DFT results

formula & theory & band offset VBM(CaMg2As2) − VBM(AlAs) [eV] & band offset CBM(CaMg2As2) − CBM(AlAs) [eV] \\
\hline
trigonal CaMg2As2 (10-11) grown on cubic AlAs (110) & r2SCAN+rVV10 with HSE06 band edges & 0.610 & 0.473 \\